First-principles data

formula  space group  functional  result
GeCd3Zn2O6  P3m1  MACE-MPA-0 (machine-learned potential)  cell volume V 356.9 Å³; number of atoms in the cell 24
LaCu3Al2 intermetallic  P6/mmm  GGA-PBEsol  unit-cell volume 98.75 Å³; number of formula units Z 1
neodymium titanium oxide Nd2Ti4O11  C2/c  r²SCAN  unit-cell volume 835.0 Å³; number of atoms in the cell 68
KPtGe2As  I4mm  r2SCAN+rVV10  unit cell volume (Z = 2) 206.7 Å³; volume per atom 20.67 Å³
barium zirconium fluoride BaZrF6  R-3  r²SCAN  conventional cell volume (hexagonal axes) 357.1 Å³; number of atoms in the cell 24
H3PO4  Cm  HSE06+D3  unit cell volume 152.8 Å³; number of atoms in the cell 16
BaCaZnIn intermetallic  F-43m  optB88-vdW  cell volume V (16 atoms) 509.7 Å³; volume per atom 31.86 Å³
RbBa7Sc4Nb4O24  P-4m2  r²SCAN  volume of the conventional unit cell (Z = 1) 560.0 Å³